First-principles data

AgNO3 (Pnma)
functional: DFT-PBEsol
total magnetic moment per formula unit: 0.00 μB

Ti5Ni3Cl24 (C2/m)
functional: r2SCAN+U+rVV10
remark: the magnetic order is undecided
magnetic moment: 2.00 μB/formula unit